First-principles data

RuIrB4 (Pmm2)
functional: DFT (r2SCAN)
volume of the conventional unit cell (6 atoms): 55.32 Å³

CaBGeO (P4/nmm)
functional: DFT (PBEsol)
volume of the conventional unit cell (Z = 2): 111.1 Å³

Sn4Ge10SiC (P1)
functional: DFT (PBEsol)
volume of the conventional unit cell: 378.5 Å³
number of formula units Z: 1

intermetallic SrMg4Ag (Cmcm)
functional: DFT (r2SCAN)
volume of the conventional unit cell: 629.8 Å³
number of atoms in the cell: 24
volume per atom: 26.24 Å³

intermetallic ScAgLiAl (F-43m)
functional: BEEF-vdW
volume of the conventional unit cell: 276.3 Å³
number of atoms in the cell: 16
volume per atom: 17.27 Å³

mercury zinc oxide HgZnO2 (P3m1)
functional: PET-OMat-S+D3(BJ) (machine-learned potential)
volume of the conventional unit cell: 58.68 Å³
number of formula units Z: 1

Al3GaSbAs3 (R3m)
functional: revPBE
volume of the conventional unit cell (hexagonal axes): 615.9 Å³
number of atoms in the cell: 24
volume per atom: 25.66 Å³

intermetallic CaAg2Sn2 (Fmmm)
functional: DFT (r2SCAN)
volume of the conventional unit cell (Z = 4): 490.6 Å³

CuIn5Se8 (P-42m)
functional: DFT (PBE)
volume of the conventional unit cell: 407.1 Å³
number of atoms in the cell: 14
volume per atom: 29.08 Å³

intermetallic AlMn (P4/mmm)
functional: DFT (r2SCAN)
remark: not the ground state; doubtful: it relaxed to a cell whose proportions differ from the given one's by over 8%
volume of the conventional unit cell (2 atoms): 28.33 Å³

YAl7Si16O40(O2)4 (P1)
functional: r²SCAN+rVV10
volume of the conventional unit cell (72 atoms): 886.3 Å³

strontium yttrium gallium telluride SrYGaTe4 (P2_1/m)
functional: DFT (r2SCAN)
volume of the conventional unit cell: 518.7 Å³
number of formula units Z: 2
volume per atom: 37.05 Å³